filled skutterudite GdFe4P12 by r²SCAN → formation enthalpy -0.54 eV per atom
LiSrAs (Pnma, #62) by r²SCAN → formation enthalpy -1.21 eV per atom
FeSi-type ReSi by LAK → formation enthalpy -0.24 eV per atom; vs measured: formation enthalpy -52.9 kJ/mol (298 K)
Bi2Mg4O9 (P-3c1) by r²SCAN → formation enthalpy -2.04 eV per atom
Ti6SiC2 (P-6, #174) by HSE (remark: doubtful: it includes the strain energy of another functional's geometry) → formation enthalpy -0.57 eV per atom
ScW2Mo8 (C2/m) by r²SCAN → formation enthalpy 0.01 eV per atom
ScHf2P2 (P4/mbm, #127) by r²SCAN → formation enthalpy -1.23 eV per atom
Pb4Zr3TiO12 (I4mm, #107) by r²SCAN → formation enthalpy -2.65 eV per atom
TiNiPt2AlGa (Pmm2, #25), (1,1) superlattice by SOGGA (remark: doubtful: it includes the strain energy of another functional's geometry) → formation enthalpy -0.68 eV per atom
Hf9C2N8 (P-1, #2) by r²SCAN → formation enthalpy -1.70 eV per atom
Ba2PtAgN (P4/mmm) by GGA-PBEsol → formation enthalpy -0.52 eV per atom
Pd2Au (C2/c, #15) by r²SCAN → formation enthalpy -0.04 eV per atom